MgCuZn (space group Imma) | DFT-r2SCAN | magnetic moment per formula unit 0.00 μB
Li2Ca(O2)2 (space group Pnnm) | DFT-r2SCAN | magnetic moment 0.00 μB per formula unit